WV2IrO8 [Imm2] by PBEsol+DMFT → largest long-lived d-shell local moment in the paramagnetic state 1.898 μ_B, instantaneous d-shell moment (maximum over sites) 2.203 μ_B
Sc3Zr3MnSb2 [P-62m] by PBEsol+DMFT → largest long-lived d-shell local moment in the paramagnetic state 1.087 μ_B, instantaneous d-shell moment (maximum over sites) 2.307 μ_B